We ran DFT-PBEsol on VWAl in Cmcm and found that its cell volume (Z = 4) is 171.9 Å³ and its volume per atom is 14.33 Å³.
We ran PET-OMat-S (machine-learned potential) on CdSSeZn in Cm, monoclinic and found that its unit-cell volume (16 atoms) is 397.3 Å³.
We ran DFT-r2SCAN on Ni2PSb3 in Pm, monoclinic and found that its cell volume is 115.3 Å³ and its number of formula units Z is 1.
We ran r2SCAN+D3(BJ) on GeS2 (germanium disulfide) in P4_2/nmc, tetragonal and found that its volume of the conventional unit cell is 132.7 Å³ and its number of formula units Z is 2.
We ran PBE+D3 on MgCdO2 in P4/mmm and found that its cell volume is 47.90 Å³ and its number of formula units Z is 1.
When CuZr3N in Pmmm is calculated with DFT-PBEsol, the unit cell volume is 83.61 Å³ and the number of formula units Z is 1.
When AlO4W in Cmmm, orthorhombic is calculated with MACE-MPA-0 (machine-learned potential) (remark: doubtful: it relaxed to a cell whose proportions differ from the given one's by over 8%), the cell volume (Z = 2) is 127.7 Å³.
When chalcopyrite-type BeP2Si is calculated with GAM, the unit cell volume (16 atoms) is 265.8 Å³.
We ran DFT-PBE on β-germanium nitride and found that its volume of the unit cell is 178.2 Å³ and its number of formula units Z is 2.
We ran PET-MAD-S 1.6 (machine-learned potential) on AsPS4Sc6 in C2/m, monoclinic and found that its unit cell volume (24 atoms) is 440.6 Å³.
We ran DFT-r2SCAN on Ba2CaNbO6 in C2/m and found that its unit cell volume is 307.3 Å³ and its number of formula units Z is 2.
We ran DFT-PBEsol on MgPRb in P4/nmm, tetragonal and found that its cell volume V (6 atoms) is 157.1 Å³.
When palmierite-type Ba3Nb2O8 in R-3m, rhombohedral is calculated with MACE-MPA-0 (machine-learned potential), the unit-cell volume (hexagonal axes) is 716.3 Å³ and the number of atoms in the cell is 39.
When Co3Hf2Zr in P4/mmm, tetragonal is calculated with DFT-r2SCAN (remark: doubtful), the volume of the unit cell (Z = 1) is 96.72 Å³.
When AlGe3Ni4 in Im-3m, cubic is calculated with DFT (LDA), the unit cell volume (16 atoms) is 191.6 Å³ and the volume per atom is 11.97 Å³.
We ran DFT-r2SCAN on AuCd in R-3m and found that its unit-cell volume (hexagonal axes, Z = 3) is 113.8 Å³ and its volume per atom is 18.96 Å³.
When PbSe5Sn4 in I4/mmm, tetragonal is calculated with DFT-PBE, the unit cell volume (20 atoms) is 564.8 Å³.
When Au2Ca in P6/mmm, hexagonal is calculated with DFT-r2SCAN, the volume of the unit cell (Z = 1) is 67.82 Å³.
When BaGa4Pt4 in P4_2/nmc, tetragonal is calculated with DFT-r2SCAN, the unit cell volume is 346.3 Å³ and the number of formula units Z is 2.
We ran DFT-r2SCAN on S2SeTe2Zn5 in Cm, monoclinic and found that its conventional cell volume (20 atoms) is 470.7 Å³.
When Fe2Ir3Ni2Pd in Pmm2, orthorhombic is calculated with DFT-PBE (remark: not the ground state), the unit cell volume (Z = 1) is 105.5 Å³.
We ran DFT-r2SCAN on LuAsO4 (lutetium arsenate) in I4_1/amd, tetragonal and found that its unit cell volume (24 atoms) is 301.7 Å³.
When Nb3Se6Y in P6_322, hexagonal is calculated with DFT-r2SCAN, the unit cell volume is 457.8 Å³, the number of formula units Z is 2 and the volume per atom is 22.89 Å³.
When cubic perovskite lead zirconate is calculated with PBEsol+U+SOC, the conventional cell volume is 70.76 Å³ and the number of atoms in the cell is 5.
We ran DFT-r2SCAN on Cu3Zn5 in Cmmm, orthorhombic and found that its unit cell volume is 204.3 Å³, its number of atoms in the cell is 16 and its volume per atom is 12.77 Å³.
We ran MS-B86bl on Ag2NiSn in P4/mmm and found that its unit cell volume is 65.70 Å³ and its number of atoms in the cell is 4.
When CsO in Immm is calculated with rSCAN, the volume of the conventional unit cell (8 atoms) is 210.0 Å³.
We ran DFT-PBE on ScAlBN3 in P3m1 and found that its unit cell volume is 124.8 Å³ and its number of formula units Z is 2.
When MnNi2Zn in I4/mmm, tetragonal is calculated with PET-OMat-S (machine-learned potential), the unit cell volume is 95.62 Å³ and the number of formula units Z is 2.
When L12 Ag3In is calculated with DFT-PBEsol, the conventional cell volume is 70.68 Å³, the number of atoms in the cell is 4 and the volume per atom is 17.67 Å³.
We ran PET-OMat-S (machine-learned potential) on AuInMg4 in I422, tetragonal and found that its cell volume (12 atoms) is 267.3 Å³.
We ran DFT-r2SCAN on Hf3N6WZr2 in P3m1, trigonal and found that its conventional cell volume is 137.7 Å³ and its number of formula units Z is 1.